Computed values

r²SCAN predicts that tetragonal FeRh$_{4}$ZnIn$_{2}$ in P4/mmm, No. 123 has an elastic stiffness constant C$_{13}$ of 147.5 GPa, an elastic stiffness constant C$_{33}$ of 268.0 GPa, an elastic stiffness constant C$_{44}$ of 95.94 GPa, a maximum atom-resolved spin moment of 3.502 Bohr magnetons and a Poisson's ratio ν$_{H}$ in the Hill approximation of 0.315.

r²SCAN predicts that the (001) surface plane of tetragonal LiUN$_{2}$ in I4$_{1}$/amd, No. 141 (outermost layer N, subsurface LiU) has a magnetic moment within the atomic spheres of the uppermost U atoms of 0.91 Bohr magnetons.

r2SCAN+rVV10 predicts that monolayer GeSe on Ru(11-20) (remark: the sheet didn't stay whole) has an unrelaxed W$_{sep}$ of 4.35 J/m2 and a work function Φ of the contact of 4.42 eV.

r²SCAN predicts that the (001) surface of NdCo2B2 in I4/mmm (ending in half a plane of Nd over B) has a displacement of surface neodymium atoms away from the middle of the slab of -0.32 angstrom.

r²SCAN gives Ag5Zn in R32 a resistivity–mean free path product along the worst axis of 10.2 ×10⁻¹⁶ Ω m².

r2SCAN+rVV10 gives a KCl(100) (Fm-3m)/SiC(100) (F-43m) junction a work of separation of 0.271 J/m2, a shortest distance across the interface of 2.34 angstrom and a dipole potential step across the interface of -3.54 eV.

r2SCAN+rVV10 gives the (010) surface plane of orthorhombic Ag$_{2}$HgSnSe$_{2}$S$_{2}$ in Fmm2, No. 42 (outermost layer a half layer of Ag$_{2}$Se$_{2}$, subsurface HgSnS$_{2}$) a specific surface energy of 0.5 J/m2.

PET-OMat-S (machine-learned potential) predicts that tetragonal CaPt$_{2}$ZnSn in P4/nmm, No. 129 (remark: without LO-TO splitting) has a maximum zone-center phonon frequency (no LO-TO splitting) of 203 cm^-1.

r2SCAN+U and HSE06 gives monoclinic HfVO$_{4}$ in C2/m, No. 12 a static dielectric constant of 14.

r²SCAN gives the (10-10) surface plane of trigonal Sr$_{3}$MgTa$_{2}$O$_{9}$ (strontium magnesium tantalate) in P-3m1, No. 164 (outermost layer a half layer of SrMgO, subsurface 2 O) a surface energy averaged over both terminations of 1.25 J/m2 and a mean direction-averaged surface stress (tensile positive) of 0.6 N/m.

r²SCAN predicts that hexagonal Zr$_{6}$IrAl$_{2}$ in P-62m, No. 189 has a lightness in the CIE L*a*b* color space of 77, a CIELAB a* of 3, a CIE b* of -2 and a C* of 3.

r²SCAN predicts that triclinic TmWO$_{4}$Cl in P-1, No. 2 has a specific heat at constant volume at 298 K of 0.303 J/(g K).

r²SCAN predicts that ScCuGe in Pnma has a V/N of 16 Å³ per atom.

r2SCAN+rVV10 shifted to the HSE06 gap predicts that monoclinic Cs$_{2}$RbHoCl$_{6}$ in P2$_{1}$/c, No. 14 has a static refractive index n(0) of 1.63, an ε$_{∞}$ of 2.64, a n at 589 nm of 1.65, a birefringence Δn at long wavelengths of 0.004, a Δn(589 nm) of 0.005 and a V-number of 46.

r2SCAN+rVV10 gives KCu2VSe4 in Ama2 an E$_{form}$ of -0.8 eV/atom.

r²SCAN gives tetragonal Ta$_{4}$WMn in P4/mmm, No. 123 a compression modulus of 234 GPa.